First-principles data

When a 2D form of ordered Hf0.25Zr0.75Se2 (#166) (2 ML) is calculated with rVV10, the energy of cleavage is 0.37 J/m^2.
We ran rVV10 on a 2D form of InGeTe3 (#148) (2 ML) and found that its energy of cleavage is 0.38 J/m^2.
When a sheet of HfSn2S3Se3 (R3) (1 layer) is calculated with r2SCAN+D3(BJ), the energy of cleavage is 0.29 J/m^2.
When a 2D form of ReTe2 (#2) (2 ML) is calculated with rVV10, the energy of cleavage is 0.44 J/m^2.